Calculated properties

With r2SCAN shifted to the HSE06 gap, we obtain for Ca₂TlRbF₆ in Fm3̄m an onset of direct absorption at 10 per μm of 6.85 eV, a direct absorption at 589 nm of 0.00 per μm and an efficiency of an ideal solar cell 0.5 μm thick by direct absorption of 0.0 %. With DFT (r2SCAN), we obtain for BaRh3Zn2 in P6/mmm a colour CIELAB (L*) of 81, a colour CIELAB (a*) of 2, a colour CIELAB (b*) of 8 and a colour CIELAB (C*) of 8.